Simulation summary

We ran DFT (r2SCAN) on ScMnNi4 in F-43m and found that its density is 7.30 g/cm³, its energy above competing phases is -12 meV/atom, its cohesive energy is 4.69 eV/atom and its states at Fermi level is 0.84 per eV per atom. When vacancy-ordered double perovskite Cs2RhCl6 is calculated with r2SCAN+rVV10, the volume is 28.6 Å³/atom. We ran rev-vdW-DF2 on NbSiC2 in P3m1, #156 (remark: doubtful: the average over energy may be far from the value at the Fermi level itself, and can even change the other way) and found that its density of states within about 0.2 eV of the Fermi level is 0.406 states/eV per atom. When AlBN2 in Cm, #8 is calculated with PET-OMAD-S (machine-learned potential), the shear modulus (Hill average) is 164.8 GPa, the Young's modulus (Hill average) is 406.9 GPa, the highest zone-centre vibration of the computed cell is 990.7 cm⁻¹, the energy of mixing from AlN and BN in the P63mc structure is 332.2 meV/atom, the Poisson's ratio (Hill average) is 0.234 and the Vickers hardness (empirical estimate) is 24.89 GPa.